DFT results

* TeSeO6 (No. 148): PBEsol lowest optical phonon at the zone centre (negative if imaginary) 207.5 cm⁻¹